Computed values

According to r2SCAN+rVV10, PbTiO4 [I41/a] has a cell volume (Z = 4) of 274.3 Å³.

According to r2SCAN, Ca6Pt2O [P21/c] has a cell volume of 455.9 Å³, a number of formula units Z of 2 and a volume per atom of 25.33 Å³.

At the CHGNet 0.3.0 (machine-learned potential) level, Al2In2PAs3 [C2/m] shows a cell volume of 349.0 Å³ and a number of formula units Z of 2.

According to PET-OMat-S (machine-learned potential), MgTi2B6 [P6/mmm] has a cell volume (Z = 1) of 79.60 Å³.